1. Ni$_4$GeSi$_3$ (R3): SevenNet-0 (machine-learned potential) volume of the unit cell (hexagonal axes) 283.4 Å³, number of formula units Z 3
2. CuScAl$_4$O$_8$ (R3m): TM volume of the unit cell (hexagonal axes) 412.0 Å³, number of formula units Z 3, volume per atom 9.810 Å³